Formula	Symmetry	Method	Result
cubic MoPbO<sub>3</sub>	-	r²SCAN	volume of the conventional unit cell 64.50 Å³; number of formula units Z 1; volume per atom 12.90 Å³
cubic Laves phase Ir<sub>2</sub>Lu	-	OFR2	volume of the conventional unit cell (Z = 8) 411.1 Å³
Ga<sub>3</sub>In<sub>2</sub>N<sub>5</sub>	No. 5	PBEsol	volume of the conventional unit cell 257.4 Å³; number of formula units Z 2
UAlLaO<sub>6</sub>	No. 163	r²SCAN	volume of the conventional unit cell 251.8 Å³; number of formula units Z 2